Simulation summary

Calculations on Ba2ErCu3O6 (P4/mmm) with r2SCAN meta-GGA yield a rms displacement along one axis at 298 K (Ba) of 0.087 Å, a rms displacement along one axis at 298 K (Er) of 0.072 Å, a rms displacement along one axis at 298 K (Cu) of 0.086 Å and a rms displacement along one axis at 298 K (O) of 0.095 Å.

With r2SCAN+rVV10, we obtain for Cs3Ac3ThSe8 (R-3m) a rms displacement along one axis at 298 K (Cs) of 0.156 Å, a rms displacement along one axis at 298 K (Ac) of 0.107 Å, a rms displacement along one axis at 298 K (Th) of 0.099 Å and a rms displacement along one axis at 298 K (Se) of 0.114 Å.

With r2SCAN+U, we obtain for manganese(III) sulfate (R-3) a rms displacement along one axis at 298 K (Mn) of 0.080 Å, a rms displacement along one axis at 298 K (S) of 0.081 Å and a rms displacement along one axis at 298 K (O) of 0.110 Å.

Calculations on lithium titanyl phosphate (Pnma) with r2SCAN meta-GGA yield a rms displacement along one axis at 298 K (Li) of 0.133 Å, a rms displacement along one axis at 298 K (Ti) of 0.064 Å, a rms displacement along one axis at 298 K (P) of 0.061 Å and a rms displacement along one axis at 298 K (O) of 0.086 Å.

Calculations on Ba2Bi2O13Si4 (C2/c) with r2SCAN meta-GGA yield a rms displacement along one axis at 298 K (Ba) of 0.094 Å, a rms displacement along one axis at 298 K (Bi) of 0.081 Å, a rms displacement along one axis at 298 K (Si) of 0.077 Å and a rms displacement along one axis at 298 K (O) of 0.104 Å.

Calculations on GaAlSb2 (P-4m2) with r2SCAN+rVV10 yield a rms displacement along one axis at 298 K (Ga) of 0.107 Å, a rms displacement along one axis at 298 K (Al) of 0.105 Å and a rms displacement along one axis at 298 K (Sb) of 0.098 Å.

With r2SCAN meta-GGA, we obtain for Sc5Pd4Si6 (Immm) a rms displacement along one axis at 298 K (Sc) of 0.075 Å, a rms displacement along one axis at 298 K (Pd) of 0.071 Å and a rms displacement along one axis at 298 K (Si) of 0.072 Å.

Calculations on iron(III) tantalate (P2/c) with r2SCAN+U yield a rms displacement along one axis at 298 K (Fe) of 0.065 Å, a rms displacement along one axis at 298 K (Ta) of 0.056 Å and a rms displacement along one axis at 298 K (O) of 0.071 Å.

Calculations on Ta2Te (P4/nmm) with r2SCAN+rVV10 yield a rms displacement along one axis at 298 K (Ta) of 0.076 Å and a rms displacement along one axis at 298 K (Te) of 0.088 Å.

With r2SCAN meta-GGA, we obtain for B-type erbium monosilicate a rms displacement along one axis at 298 K (Er) of 0.067 Å, a rms displacement along one axis at 298 K (Si) of 0.063 Å and a rms displacement along one axis at 298 K (O) of 0.086 Å.

With r2SCAN+U, we obtain for β-cobalt tetraborate a rms displacement along one axis at 298 K (Co) of 0.066 Å, a rms displacement along one axis at 298 K (B) of 0.057 Å and a rms displacement along one axis at 298 K (O) of 0.060 Å.

Calculations on BaGa4O8Sr (Imm2) with r2SCAN meta-GGA yield a rms displacement along one axis at 298 K (Ba) of 0.106 Å, a rms displacement along one axis at 298 K (Sr) of 0.087 Å, a rms displacement along one axis at 298 K (Ga) of 0.078 Å and a rms displacement along one axis at 298 K (O) of 0.105 Å.

Calculations on BiCa3Cl3O3 (Pnma) with r2SCAN meta-GGA yield a rms displacement along one axis at 298 K (Ca) of 0.123 Å, a rms displacement along one axis at 298 K (Bi) of 0.095 Å, a rms displacement along one axis at 298 K (O) of 0.109 Å and a rms displacement along one axis at 298 K (Cl) of 0.145 Å.

With r2SCAN+rVV10, we obtain for thorium triselenide (P21/m) a rms displacement along one axis at 298 K (Th) of 0.093 Å and a rms displacement along one axis at 298 K (Se) of 0.116 Å.

With r2SCAN meta-GGA, we obtain for BaSm2PdO5 (P4/mbm) a rms displacement along one axis at 298 K (Ba) of 0.089 Å, a rms displacement along one axis at 298 K (Sm) of 0.065 Å, a rms displacement along one axis at 298 K (Pd) of 0.060 Å and a rms displacement along one axis at 298 K (O) of 0.091 Å.

With r2SCAN+rVV10, we obtain for indium monotelluride (P-6m2) a rms displacement along one axis at 298 K (In) of 0.149 Å and a rms displacement along one axis at 298 K (Te) of 0.143 Å.